Computed values

Within PET-OMat-S (machine-learned potential), GaInNAs [Pmn2_1] (-3% biaxial (001) strain at constant perpendicular cell length) is found to have a lowest optical phonon at the zone centre (negative if imaginary) of 63.17 cm⁻¹.
Within r2SCAN, Rh4Si3Sb [Pm] is found to have a states at the Fermi level per eV per atom of its element (Rh 4d) of 0.22, a states at the Fermi level per eV per atom of its element (Si 3p) of 0.13, a states at the Fermi level per eV per atom of its element (Sb 5s) of 0.018 and a states at the Fermi level per eV per atom of its element (Sb 5p) of 0.15.
Within r2SCAN, Sc2NiPdC [P4/mmm] is found to have a shear modulus of 67.2 GPa, a Young's modulus of 174 GPa, a Poisson ratio of 0.29, a density of 5.93 g/cm³, a hydrostatic bulk modulus of 138 GPa and a universal anisotropy index of 0.77.
SrCaZn2F8 [I-4] was studied in r2SCAN, where its shear modulus equals 20.3 GPa, its Young's modulus equals 55.8 GPa, its Poisson ratio equals 0.37, its density equals 4.21 g/cm³, its hydrostatic bulk modulus equals 71.6 GPa and its universal anisotropy index equals 2.3.
Ca3PBr3 [Pm-3m] (-1% uniaxial strain along [001]) was studied in LDA, where its theoretical band gap equals 1.27 eV.
Within PBEsol, BaSrAu3 [Amm2] (at 2 GPa) is found to have a density of states within about 0.2 eV of the Fermi level of 0.453 states/eV per atom.
Within SevenNet-0 (machine-learned potential), Sc3C [P63/mcm] is found to have a lowest optical phonon at the zone centre (negative if imaginary) of -600.6 cm⁻¹.
SnWO4 [Pnna] was studied in r2SCAN, where its electron self-trapping energy equals 0.17 eV and its depth of the self-trapped electron's level equals 0.79 eV.